DFT results

| Crystal | Space group | Theory | Result |
|---|---|---|---|
| orthorhombic HfVGe2 | Imm2 | PET-OMat-S (machine-learned potential) | unit cell volume 145.5 Å³; number of formula units Z 2 |
| Cs2AgYBr6 | P4/mmm | PET-OMat-S (machine-learned potential) | volume of the unit cell (Z = 1) 389.4 Å³ |
| monoclinic GaAl2B3N6 | Cm | DFT-PBEsol | unit-cell volume (Z = 2) 197.3 Å³ |
| rhombohedral NiMnS2 | R3m | r²SCAN+rVV10 | unit cell volume (hexagonal axes) 203.5 Å³; number of formula units Z 3 |
| TaNbVGe2 | Pmc21 | PET-OMAD-S (machine-learned potential) | cell volume V (10 atoms) 154.7 Å³ |
| rhombohedral Hg3Zn2S5 | R3m | DFT-PBEsol | unit cell volume (hexagonal axes) 686.4 Å³; number of formula units Z 3 |
| trigonal Ca2NiPtO6 | P-3m1 | mBEEF | volume of the unit cell 123.7 Å³; number of atoms in the cell 10; volume per atom 12.37 Å³ |
| trigonal NbWMo | P3m1 | SevenNet-l3i5 (machine-learned potential) | cell volume 49.99 Å³; number of formula units Z 1 |
| orthorhombic ordered Ba0.5Sr0.25Ca0.25 | Cmmm | DFT-PBEsol | unit cell volume (8 atoms) 410.9 Å³ |
| La2Ni3MnGa4 | P-4m2 | DFT-PBEsol | volume of the unit cell 171.6 Å³; number of atoms in the cell 10 |
| tetragonal CoPt | I41/amd | EAM (force field) | volume of the unit cell 103.1 Å³; number of atoms in the cell 8; volume per atom 12.88 Å³ |
| orthorhombic IrRh3 | Pmmm | OFR2 | unit cell volume (4 atoms) 54.83 Å³ |
| hexagonal Si3As4 | P63/m | DFT-PBEsol | conventional cell volume 342.5 Å³; number of formula units Z 2; volume per atom 24.46 Å³ |
| orthorhombic CoRuAu4Al3 | Cmcm | DFT-r2SCAN | cell volume V (Z = 4) 532.1 Å³ |
| cubic InB3P4 | P-43m | GFN1-xTB (tight binding) | conventional cell volume 124.5 Å³; number of atoms in the cell 8 |
| SiO2 | Ima2 | PET-OMAD-S (machine-learned potential) | cell volume V 436.6 Å³; number of atoms in the cell 24 |
| trigonal Ba3OS2 | P-3m1 | SevenNet-0 (machine-learned potential) | volume of the conventional unit cell 175.4 Å³; number of formula units Z 1 |
| LiCuCl2 | I-42d | DFT-PBE | volume of the unit cell (16 atoms) 326.7 Å³ |
| hexagonal Mg2BeO3 | P-62m | DFT-r2SCAN | unit cell volume 55.02 Å³; number of atoms in the cell 6 |
| tetragonal Ti6Zn2AlIn3 | I4mm | DFT-r2SCAN | unit cell volume 412.9 Å³; number of atoms in the cell 24; volume per atom 17.21 Å³ |
| orthorhombic Hf2ZrNbN4 | Cmmm | DFT-PBEsol | cell volume V (Z = 2) 180.2 Å³; volume per atom 11.26 Å³ |
| tetragonal V5Cr4Fe | P4/mmm | DFT-r2SCAN | unit-cell volume (10 atoms) 127.0 Å³; volume per atom 12.70 Å³ |
| Sn2Re2S7Se | P3m1 | PBE+D3(BJ) | cell volume V 240.1 Å³; number of formula units Z 1; volume per atom 20.01 Å³ |
| Tl5Se2Br | I4/mcm | DFT-r2SCAN | volume of the unit cell (32 atoms) 1002 Å³ |
| rocksalt SnS | - | DFT-PBEsol | cell volume V 189.2 Å³; number of formula units Z 4; volume per atom 23.65 Å³ |
| NbN | P63mc | DFT-PBE | conventional cell volume 52.86 Å³; number of atoms in the cell 4 |
| monoclinic Hg2Zn2Se3Te | C2 | Stillinger-Weber (force field) | cell volume 427.6 Å³; number of atoms in the cell 16 |
| trigonal Hf6In2N | P-3m1 | DFT-PBEsol | cell volume V (Z = 1) 171.2 Å³ |
| monoclinic C3H9Br2ISe | C2/c | DFT-PBEsol | cell volume 2024 Å³; number of atoms in the cell 128 |
| tetragonal Au2InBS4 | I-4 | DFT-PBEsol | volume of the unit cell (Z = 2) 309.4 Å³ |
| tetragonal O | P42/mnm | SCAN+rVV10 | unit cell volume 63.19 Å³; number of atoms in the cell 4 |
| monoclinic LiBH4 | P21 | DFT-r2SCAN | volume of the unit cell 100.3 Å³; number of formula units Z 2 |